Simulation summary

formula & symmetry & system & theory & isotropic Eliashberg T_c (r2SCAN, SOC-corrected where applicable) [K] \\
\hline
ScZrTc3Ru & P63mc & spin-orbit: if heavy & isotropic Eliashberg theory in r2SCAN & 3.1 \\
SrMg2Zn3 & Cmmm & spin-orbit: if heavy & isotropic Eliashberg theory in r2SCAN & 0.0 \\